{"formula": "amorphous Si89Ca11 oxide", "xc": "r2SCAN+rVV10", "remark": "a learned potential made the glass", "Cahill-Pohl minimum thermal conductivity at 300 K [W/(m K)]": 1.0, "Cahill-Pohl minimum thermal conductivity at high temperature [W/(m K)]": 1.2, "longitudinal speed of sound [km/s]": 5.60, "transverse speed of sound [km/s]": 3.35}
{"formula": "amorphous (ZrO2)0.73(HfO2)0.19(SiO2)0.08", "xc": "r2SCAN+rVV10", "remark": "a learned potential made the glass", "Cahill-Pohl minimum thermal conductivity at 300 K [W/(m K)]": 1.0, "Cahill-Pohl minimum thermal conductivity at high temperature [W/(m K)]": 1.2, "longitudinal speed of sound [km/s]": 5.56, "transverse speed of sound [km/s]": 2.93}
{"formula": "amorphous (SiO2)0.646(B2O3)0.22(ZrO2)0.134", "xc": "r2SCAN+rVV10", "remark": "a learned potential made the glass; the cells have voids", "Cahill-Pohl minimum thermal conductivity at 300 K [W/(m K)]": 0.95, "Cahill-Pohl minimum thermal conductivity at high temperature [W/(m K)]": 1.1, "longitudinal speed of sound [km/s]": 5.00, "transverse speed of sound [km/s]": 2.95}
{"formula": "amorphous C90H10 (2.588 g/cm3)", "xc": "r2SCAN+rVV10", "remark": "a learned potential made the glass", "Cahill-Pohl minimum thermal conductivity at 300 K [W/(m K)]": 1.9, "Cahill-Pohl minimum thermal conductivity at high temperature [W/(m K)]": 4.4, "longitudinal speed of sound [km/s]": 13.3, "transverse speed of sound [km/s]": 7.77}
{"formula": "amorphous Hf85Ba15 oxide", "xc": "r2SCAN+rVV10", "remark": "a learned potential made the glass", "Cahill-Pohl minimum thermal conductivity at 300 K [W/(m K)]": 0.80, "Cahill-Pohl minimum thermal conductivity at high temperature [W/(m K)]": 0.87, "longitudinal speed of sound [km/s]": 4.34, "transverse speed of sound [km/s]": 2.27}
{"formula": "amorphous La0.46Hf0.38Si0.16O1.615N0.103", "xc": "r2SCAN+rVV10", "remark": "a learned potential made the glass", "Cahill-Pohl minimum thermal conductivity at 300 K [W/(m K)]": 0.78, "Cahill-Pohl minimum thermal conductivity at high temperature [W/(m K)]": 0.85, "longitudinal speed of sound [km/s]": 4.47, "transverse speed of sound [km/s]": 2.31}
{"formula": "amorphous In72Sn22Zn6 oxide", "xc": "r2SCAN+rVV10", "remark": "a learned potential made the glass", "Cahill-Pohl minimum thermal conductivity at 300 K [W/(m K)]": 0.90, "Cahill-Pohl minimum thermal conductivity at high temperature [W/(m K)]": 1.0, "longitudinal speed of sound [km/s]": 5.02, "transverse speed of sound [km/s]": 2.51}
{"formula": "amorphous (Al2O3)0.408(SrO)0.31(HfO2)0.282", "xc": "r2SCAN+rVV10", "remark": "a learned potential made the glass", "Cahill-Pohl minimum thermal conductivity at 300 K [W/(m K)]": 1.0, "Cahill-Pohl minimum thermal conductivity at high temperature [W/(m K)]": 1.1, "longitudinal speed of sound [km/s]": 5.46, "transverse speed of sound [km/s]": 2.93}
{"formula": "amorphous Si5B20C75 (at.%, 2.945 g/cm3)", "xc": "r2SCAN+rVV10", "remark": "a learned potential made the glass", "Cahill-Pohl minimum thermal conductivity at 300 K [W/(m K)]": 1.9, "Cahill-Pohl minimum thermal conductivity at high temperature [W/(m K)]": 4.6, "longitudinal speed of sound [km/s]": 14.0, "transverse speed of sound [km/s]": 8.41}
{"formula": "amorphous (ZrO2)0.57(HfO2)0.218(BaO)0.176(Sc2O3)0.036", "xc": "r2SCAN+rVV10", "remark": "a learned potential made the glass", "Cahill-Pohl minimum thermal conductivity at 300 K [W/(m K)]": 0.88, "Cahill-Pohl minimum thermal conductivity at high temperature [W/(m K)]": 0.98, "longitudinal speed of sound [km/s]": 5.00, "transverse speed of sound [km/s]": 2.61}
{"formula": "amorphous (SnO2)0.74(ZnO)0.26", "xc": "r2SCAN+rVV10", "remark": "a learned potential made the glass", "Cahill-Pohl minimum thermal conductivity at 300 K [W/(m K)]": 0.98, "Cahill-Pohl minimum thermal conductivity at high temperature [W/(m K)]": 1.1, "longitudinal speed of sound [km/s]": 5.36, "transverse speed of sound [km/s]": 2.73}
{"formula": "amorphous H38Si34N28 at 1.779 g/cm³", "xc": "r2SCAN+rVV10", "remark": "a learned potential made the glass", "Cahill-Pohl minimum thermal conductivity at 300 K [W/(m K)]": 1.1, "Cahill-Pohl minimum thermal conductivity at high temperature [W/(m K)]": 1.2, "longitudinal speed of sound [km/s]": 5.68, "transverse speed of sound [km/s]": 3.31}